At the PET-OMat-S (machine-learned potential) level, rhombohedral MnFe<sub>2</sub>Ni<sub>2</sub> (R-3m, rhombohedral) shows a unit cell volume (hexagonal axes, Z = 3) of 170.7 Å³ and a volume per atom of 11.38 Å³. According to DFT-PBE, orthorhombic Ge<sub>2</sub>SnTiO<sub>6</sub> (Amm2, orthorhombic) has a unit cell volume (Z = 2) of 267.1 Å³ and a volume per atom of 13.36 Å³. At the DFT (LDA) level, tetragonal WSe<sub>3</sub> (P4/nmm, tetragonal) shows a unit cell volume (8 atoms) of 252.3 Å³. At the vdW-DF-cx level, cubic CaAg<sub>5</sub> (F-43m, cubic) shows a unit cell volume (Z = 4) of 465.0 Å³ and a volume per atom of 19.38 Å³. According to DFT-PBEsol, Fe2CuNi (R-3m) has a unit cell volume (hexagonal axes, 12 atoms) of 132.2 Å³. According to DFT-HSE06, MgCd2Zn2O5 (R3m) has a unit cell volume (hexagonal axes) of 406.5 Å³, a number of formula units Z of 3 and a volume per atom of 13.55 Å³. According to optPBE-vdW, rhombohedral Y<sub>2</sub>Cu<sub>3</sub>Al (R-3m, rhombohedral) has a unit cell volume (hexagonal axes, 18 atoms) of 325.1 Å³. According to DFT-PBE, orthorhombic CdBeZn<sub>2</sub>Se<sub>2</sub>Te<sub>2</sub> (Cmm2, orthorhombic) has a unit cell volume of 419.4 Å³ and a number of atoms in the cell of 16. According to DFT-r2SCAN, NaCu2VSe4 (P-42m) has a unit cell volume (Z = 1) of 220.2 Å³ and a volume per atom of 27.53 Å³. At the PET-MAD-S 1.6+D3(BJ) (machine-learned potential) level, rhombohedral Sb<sub>2</sub>Se<sub>2</sub>Te (R3m, rhombohedral) shows a unit cell volume (hexagonal axes) of 433.4 Å³, a number of atoms in the cell of 15 and a volume per atom of 28.89 Å³. According to DFT-r2SCAN, hexagonal Zr<sub>4</sub>B<sub>2</sub>BiS (P-6m2, hexagonal) has a unit cell volume of 145.4 Å³, a number of atoms in the cell of 8 and a volume per atom of 18.18 Å³. At the DFT-r2SCAN level, hexagonal CrN (P-6m2, hexagonal) shows a unit cell volume of 16.96 Å³, a number of atoms in the cell of 2 and a volume per atom of 8.480 Å³. At the PET-OMAD-S (machine-learned potential) level, rhombohedral In<sub>3</sub>BP<sub>2</sub>As<sub>2</sub> (R3m, rhombohedral) shows a unit cell volume (hexagonal axes) of 554.6 Å³, a number of atoms in the cell of 24 and a volume per atom of 23.11 Å³. According to DFT (LDA), trigonal TiAs<sub>2</sub>O<sub>6</sub>F<sub>2</sub> (P-3, trigonal) has a unit cell volume (Z = 1) of 147.0 Å³ and a volume per atom of 13.37 Å³. According to PET-OMat-S (machine-learned potential), monoclinic Ga<sub>4</sub>N<sub>3</sub>Sb (Pm, monoclinic) has a unit cell volume (8 atoms) of 132.5 Å³ and a volume per atom of 16.57 Å³. At the DFT-PBEsol level, laffittite (AgHgAsS<sub>3</sub>) shows a unit cell volume (24 atoms) of 515.8 Å³. According to DFT-PBEsol, SrCaPb2Te4 (Imma) has a unit cell volume of 1084 Å³ and a number of atoms in the cell of 32. At the DFT-r2SCAN level, SrGe2 (Cmmm) shows a unit cell volume (18 atoms) of 461.2 Å³. According to SCAN, rhombohedral Hf<sub>2</sub>NiAl<sub>3</sub> (R-3m, rhombohedral) has a unit cell volume (hexagonal axes) of 285.0 Å³ and a number of formula units Z of 3. At the r2SCAN+U level, DyFeO<sub>3</sub> orthoferrite shows a unit cell volume of 224.8 Å³ and a number of atoms in the cell of 20. According to DFT-r2SCAN, rock-salt ErP has a unit cell volume of 176.1 Å³ and a number of formula units Z of 4. At the r2SCAN+U+rVV10 level, tetragonal Mn<sub>2</sub>OI<sub>2</sub> (I4/mmm, tetragonal) shows a unit cell volume of 249.8 Å³ and a number of atoms in the cell of 10. At the optB86b-vdW level, zinc-blende SnSi shows a unit cell volume of 221.5 Å³ and a number of formula units Z of 4. At the DFT-PBEsol level, orthorhombic Pt<sub>7</sub>AuSn (Imm2, orthorhombic) shows a unit cell volume of 282.1 Å³ and a number of formula units Z of 2. According to PET-OMat-S (machine-learned potential), hexagonal LuLaIr<sub>6</sub>B<sub>4</sub> (P6/mmm, hexagonal) has a unit cell volume of 164.9 Å³ and a number of formula units Z of 1. According to WC, LaOsSi3 (I4mm) has a unit cell volume of 180.9 Å³ and a number of formula units Z of 2. At the vdW-DF3-opt2 level, orthorhombic TiVMo<sub>2</sub>N<sub>2</sub> (Imm2, orthorhombic) shows a unit cell volume of 136.7 Å³ and a number of atoms in the cell of 12. At the r2SCAN+rVV10 level, TlGeBrCl2 (Cm) shows a unit cell volume of 310.1 Å³ and a number of formula units Z of 2. At the PET-MAD-S 1.6 (machine-learned potential) level, rhombohedral KAg<sub>2</sub>BiCl<sub>6</sub> (R-3, rhombohedral) shows a unit cell volume (hexagonal axes, Z = 3) of 928.6 Å³. At the DFT-PBE level, ZrHf2C3 (Immm) shows a unit cell volume of 153.0 Å³ and a number of atoms in the cell of 12. At the DFT-r2SCAN level, monoclinic MoGeSi (C2/c, monoclinic) shows a unit cell volume of 170.7 Å³, a number of formula units Z of 4 and a volume per atom of 14.23 Å³. According to DFT-r2SCAN, monoclinic AgHg<sub>2</sub>InSe<sub>2</sub>S<sub>2</sub> (Cm, monoclinic) has a unit cell volume of 431.5 Å³ and a number of formula units Z of 2.